Calculated properties

- Ba2Fe2O5 (I4/mmm): r²SCAN+rVV10 volume of the unit cell (18 atoms) 260.6 Å³
- GaAl2H9 (P-3m1): PET-OMat-S (machine-learned potential) volume of the unit cell 123.8 Å³, number of atoms in the cell 12, volume per atom 10.32 Å³
- orthorhombic GeS (Pnma): BEEF-vdW volume of the unit cell 187.9 Å³, number of atoms in the cell 8, volume per atom 23.49 Å³
- Ge2Ga2Te5 (P-3m1): LDA volume of the unit cell 232.4 Å³, number of formula units Z 1
- RbBaSnNbO6 (P63mc): r²SCAN volume of the unit cell 300.6 Å³, number of formula units Z 2
- LiVPt2 (P4/mmm): MACE-MPA-0 (machine-learned potential) volume of the unit cell 55.63 Å³, number of atoms in the cell 4
- Rb2AgMoBr6 (R-3m): r²SCAN+U+rVV10 volume of the unit cell (hexagonal axes, Z = 6) 1888 Å³
- PtAuAg2 (R-3m): r²SCAN volume of the unit cell (hexagonal axes) 200.2 Å³, number of formula units Z 3
- Pd5CuSn2 (Pmm2): PBEsol volume of the unit cell 123.0 Å³, number of formula units Z 1
- NaPdZn (P4/nmm): r²SCAN volume of the unit cell 642.0 Å³, number of atoms in the cell 30
- LuCuCoAsP (C2221): r²SCAN volume of the unit cell 295.5 Å³, number of atoms in the cell 20
- Pd3AgCuIn (P3m1): MACE-MPA-0 (machine-learned potential) volume of the unit cell (6 atoms) 96.84 Å³